Simulation summary

At the PBEsol level, CaV2O6 (calcium metavanadate) (space group C2/m) shows a mean electronic relative permittivity of 3.833 and a long-wavelength refractive index (mean over directions) of 1.958. According to PBEsol, NaMg2InSe3S (space group Cm) has a mean electronic relative permittivity of 4.948 and a long-wavelength refractive index (mean over directions) of 2.224. At the HLE16 level, Ge2O3 (space group R-3) shows a mean electronic relative permittivity of 3.649, a long-wavelength refractive index (mean over directions) of 1.910 and a birefringence (extraordinary less ordinary index) of -0.118. At the r2SCAN level, LuSc3S4F4 (space group I4mm) ((110)-plane biaxial strain: +2.25%, cell clamped out of plane) (remark: doubtful) shows a mean electronic relative permittivity of 6.910 and a long-wavelength refractive index (mean over directions) of 2.629. According to PBEsol, Hg2Be4S3Se3 (space group P3m1) (remark: doubtful) has a mean electronic relative permittivity of 7.272 and a long-wavelength refractive index (mean over directions) of 2.697. According to PBEsol, KNa2RbAg2Bi2 (space group Pm) (remark: doubtful) has a mean electronic relative permittivity of 11.15 and a long-wavelength refractive index (mean over directions) of 3.339.